DFT results

r²SCAN+rVV10 run on scandium(III) telluride (Fddd) finished: dE_g/dP = -101 meV/GPa, calculated volume deformation potential of the band gap a_V = 4.17 eV, calculated dE_g^dir/d ln V = 4.17 eV, hydrostatic bulk modulus = 41.2 GPa
DFT (r2SCAN) run on Zr2CrPt (P4/mmm) finished: ħω_p = 4.49 eV, root mean square (RMS) electron velocity on the Fermi surface = 4.37 ×10⁵ m/s, ρ_0λ product = 11.6 ×10⁻¹⁶ Ω m², smallest principal plasma frequency = 3.81 eV, maximum plasma energy ħω_p = 4.80 eV, best-axis ρλ = 10.5 ×10⁻¹⁶ Ω m²
r²SCAN+rVV10 run on Zr3AsTe3 (P21/m) finished: magnetic moment = 0.00 μB per atom
optB86b-vdW run on CsCl-type cesium iodide finished: ΔH_f = -1.64 eV per atom; vs experimental value: formation enthalpy -337 kJ/mol, or -1.75 eV/atom (298 K)
DFT (r2SCAN) run on ZrFeSi2(010) surface (Pbam) finished: E_surf = 1.96 J m-2
hybrid DFT (HSE06) run on Ni(NO3)2 (Pa-3) finished: calculated smallest valence-to-conduction band separation at the same k-point = 5.31 eV
DFT (r2SCAN) run on Ca4Ru6O19 (I23) finished: EFG tensor eigenvalue V_zz for Ca = -1.98 ×10²¹ V/m², asymmetry parameter η of the Ca EFG tensor = 0.05, abs(C_Q) for Ca = 1.96 MHz, highest pure quadrupole resonance frequency of calcium = 0.419 MHz, EFG tensor eigenvalue V_zz for Ru = -4.93 ×10²¹ V/m², asymmetry parameter η of the Ru EFG tensor = 0.20
DFT (PBEsol) run on YCoBN (P4/nmm) finished: lowest zone-center optical phonon frequency (negative if imaginary) = 149.0 1/cm, phonon-limited basal-plane resistivity at 300 K = 12.87 μΩ cm, phonon-induced electrical resistivity in the c direction at 300 K = 14.90 μΩ cm, dimensionless electron–phonon coupling λ_el-ph = 0.115, mean free path of electrons at 300 K = 21.87 nm